Computed values

r²SCAN+rVV10 gives Co1 Sb2 Y6 (#189) an electric field gradient (EFG) Vzz at cobalt nuclei of 3.05 ×10²¹ V/m², an asymmetry parameter of the electric field gradient at Co of 0.00, a magnitude of CQ(Co) of 31.0 MHz, a highest pure quadrupole resonance frequency of cobalt of 6.64 MHz, an electric field gradient (EFG) Vzz at antimony nuclei of -2.62 ×10²¹ V/m² and an asymmetry parameter of the electric field gradient at Sb of 0.00.

r²SCAN+U predicts that Ni2O(SO4) (I41/amd) has an electric field gradient (EFG) Vzz at nickel nuclei of -12.8 ×10²¹ V/m², an asymmetry parameter of the electric field gradient at Ni of 0.01, a magnitude of CQ(Ni) of 50.3 MHz, a highest pure quadrupole resonance frequency of nickel of 25.2 MHz, an electric field gradient (EFG) Vzz at sulfur nuclei of 1.05 ×10²¹ V/m² and an asymmetry parameter of the electric field gradient at S of 0.00.

DFT-r2SCAN predicts that Cu2 Sn1 Y2 (#65) has an electric field gradient (EFG) Vzz at yttrium nuclei of -1.33 ×10²¹ V/m², an asymmetry parameter of the electric field gradient at Y of 0.01, an electric field gradient (EFG) Vzz at copper nuclei of 5.79 ×10²¹ V/m², an asymmetry parameter of the electric field gradient at Cu of 0.62, a magnitude of CQ(Cu) of 30.8 MHz and a highest pure quadrupole resonance frequency of copper of 16.4 MHz.

DFT-r2SCAN predicts that La1 Sc1 Si4 (#55) has an electric field gradient (EFG) Vzz at lanthanum nuclei of 2.04 ×10²¹ V/m², an asymmetry parameter of the electric field gradient at La of 0.84, a magnitude of CQ(La) of 10.2 MHz, a highest pure quadrupole resonance frequency of lanthanum of 2.01 MHz, an electric field gradient (EFG) Vzz at scandium nuclei of -0.41 ×10²¹ V/m² and an asymmetry parameter of the electric field gradient at Sc of 0.05.

DFT-r2SCAN predicts that Ba2 O21 Ta6 Te2 (#12) has an electric field gradient (EFG) Vzz at barium nuclei of 10.6 ×10²¹ V/m², an asymmetry parameter of the electric field gradient at Ba of 0.12, a magnitude of CQ(Ba) of 60.4 MHz, a highest pure quadrupole resonance frequency of barium of 30.3 MHz, an electric field gradient (EFG) Vzz at tellurium nuclei of -47.9 ×10²¹ V/m² and an asymmetry parameter of the electric field gradient at Te of 0.05.

DFT-r2SCAN gives As4 Ni3 Ru1 Y2 (#115) an electric field gradient (EFG) Vzz at yttrium nuclei of 0.98 ×10²¹ V/m², an asymmetry parameter of the electric field gradient at Y of 0.07, an electric field gradient (EFG) Vzz at ruthenium nuclei of -7.08 ×10²¹ V/m², an asymmetry parameter of the electric field gradient at Ru of 0.00, a magnitude of CQ(Ru) of 78.8 MHz and a highest pure quadrupole resonance frequency of ruthenium of 23.6 MHz.

r²SCAN+U predicts that F4 Rb1 V1 (#15) has an electric field gradient (EFG) Vzz at rubidium nuclei of 0.30 ×10²¹ V/m², an asymmetry parameter of the electric field gradient at Rb of 0.60, a magnitude of CQ(Rb) of 0.955 MHz, a highest pure quadrupole resonance frequency of rubidium of 0.506 MHz, an electric field gradient (EFG) Vzz at vanadium nuclei of -7.12 ×10²¹ V/m² and an asymmetry parameter of the electric field gradient at V of 0.87.

r²SCAN+rVV10 gives C12H16B2Mg (#14) an electric field gradient (EFG) Vzz at magnesium nuclei of -1.66 ×10²¹ V/m², an asymmetry parameter of the electric field gradient at Mg of 0.43, a magnitude of CQ(Mg) of 7.97 MHz, a highest pure quadrupole resonance frequency of magnesium of 2.31 MHz, an electric field gradient (EFG) Vzz at boron nuclei of 3.17 ×10²¹ V/m² and an asymmetry parameter of the electric field gradient at B of 0.05.